Calculated properties

Crystal  Space group  Theory  Result
Ni₂NbTi₃  #123  DFT (PBEsol)  cell volume 85.85 Å³; number of formula units Z 1
Sc₄SiGeO₁₀  #119  MACE-MPA-0 (machine-learned potential)  cell volume 420.0 Å³; number of formula units Z 2
CoRhMo₂  #47  HSE06 hybrid DFT  cell volume (4 atoms) 53.63 Å³
CeRu2Si2  I4/mmm  PBE+D3  cell volume (Z = 2) 165.6 Å³
Pb₂Ba₂SbSe₂Br  #139  DFT (PBEsol)  cell volume (16 atoms) 551.5 Å³
AlBNP  #187  vdW-DF-C09  cell volume (Z = 1) 56.44 Å³
Zr₂Ba₂Si₃O₁₂  #198  r2SCAN meta-GGA  cell volume 1103 Å³; number of formula units Z 4
CrTiSi₂  #65  r2SCAN meta-GGA  cell volume (Z = 12) 646.6 Å³
Cs2KAsF6  Fm-3m  PBEsol+D3(BJ)  cell volume (40 atoms) 753.2 Å³; volume per atom 18.83 Å³
Zr3NiP2  Pnma  r2SCAN meta-GGA  cell volume 402.5 Å³; number of atoms in the cell 24
Al₂B₄N₅As  #146  r2SCAN meta-GGA  cell volume (hexagonal axes, 36 atoms) 326.8 Å³
rock-salt LiBr  Fm-3m  DFT (PBEsol)  cell volume (8 atoms) 158.3 Å³
Y2SbO2  I4/mmm  r2SCAN meta-GGA  cell volume (10 atoms) 196.2 Å³
Zn₄Au₅Ti  #123  MACE-MPA-0 (machine-learned potential)  cell volume 164.0 Å³; number of atoms in the cell 10
tetragonal Ru2Si3  P-4c2  SevenNet-l3i5 (machine-learned potential)  cell volume (Z = 4) 280.3 Å³; volume per atom 14.02 Å³
BaSr3O4  Pm-3m  DFT (PBE)  cell volume (8 atoms) 150.0 Å³; volume per atom 18.75 Å³